Simulation summary

cementite (iron carbide)
functional: BLYP
total magnetic moment per atom: 1.4 μB per atom
expt.: saturation moment per atom = 1.2 μB (cementite, 291 K, average per Fe atom at 18 C)

tetragonal B₂Fe₅Mn₂Si in P4/mbm, No. 127
functional: r²SCAN
total magnetic moment per atom: 0.3 μB per atom

CaFeIn5 in P4/mmm
functional: r²SCAN
total magnetic moment per atom: 0.0 μB per atom

monoclinic FeHf₂Si₂ in C2/m, No. 12
functional: r²SCAN
total magnetic moment per atom: 0.0 μB per atom

tetragonal AgLaOSe in P4/nmm, No. 129
functional: r²SCAN
total magnetic moment per atom: 0.0 μB per atom

hexagonal Br₂Eu₇H₁₂ in P-6, No. 174
functional: r²SCAN
total magnetic moment per atom: 2.3 μB per atom

gamma-nickel orthosilicate, ε_biax = +1.6% in the (110) plane, all other strains zero
functional: PBEsol
total magnetic moment per atom: 0.6 μB per atom

KB4N4 in R3m
functional: r2SCAN+rVV10
total magnetic moment per atom: 0.0 μB per atom